DFT results

We ran DFT (r2SCAN) on Sc3Co2Ag (space group P4/mmm) and found that its elastic constant C11 is 168 GPa, its elastic constant C12 is 49.3 GPa, its elastic constant C13 is 64.9 GPa, its elastic constant C33 is 145 GPa, its elastic constant C44 is 50.9 GPa and its elastic constant C66 is 50.9 GPa.

We ran DFT (r2SCAN) on Mg2Ag3 (space group C2/m) and found that its cell volume per atom is 17.8 Å3/atom.

When SnSi2O6 (space group Ima2, #46) is calculated with hybrid DFT (HSE06), the calculated E_gap is 5.32 eV.

We ran DFT (r2SCAN) on KRhPbH6 (space group F-43m, #216) and found that its energy separation ΔE to the next valence band is 0.83 eV.

When FeInF6 (space group P-31c, #163) is calculated with hybrid DFT (HSE06), the largest sphere-integrated Fe moment magnitude is 4.15 μ_B.

We ran DFT (r2SCAN) on Fe3Pt2 (space group P-3m1) (on the lattice of Fe3Ni2) and found that its density of states N(E) averaged over approximately E_F ± 0.2 eV is 0.655 states/eV per atom, its spin polarization near E_F is -72.75 % and its highest spin moment of any atom is 2.965 μ_B.

When La3AsO6 (space group Cmc21, #36) is calculated with DFT (r2SCAN), the largest electronic linear electro-optic coefficient r^el is 1.90 pm/V.

We ran MACE-MPA-0 (machine-learned potential) on InGaAl2N4 (space group C2/m) (at 12 GPa) and found that its lowest ω_opt(Γ) (< 0 if imaginary) is 126.6 cm-1.

We ran r2SCAN+rVV10 on a (001)-oriented Ba5As4 surface (space group Cmce, #64) (terminated by 2 Ba over As) and found that its outward displacement of the outermost Ba atoms relative to the slab centre is -0.20 Å.

When Mg2NbN3 (space group C2/c, #15) is calculated with the RPA on the volume (on r2SCAN's orbitals), the V_RPA is 12.28 Å3/atom.

When Y2Ag2Te3Se (space group Cm, #8) is calculated with r2SCAN+rVV10, the max. phonon frequency is 214 cm-1, the highest zone-center longitudinal optical phonon frequency is 214 cm-1, the arithmetic mean of the phonon frequencies is 105 cm-1, the first-moment Debye temperature is 201 K, the largest phonon DOS gap is 0 cm-1 and the zero-point energy (ZPE) is 19.5 meV per atom.

When pyrochlore Ho2Sn2O7 is calculated with DFT (r2SCAN), the ρ is 8.13 g cm⁻³ and the energy above the lowest-energy combination of other phases is -59 meV per atom.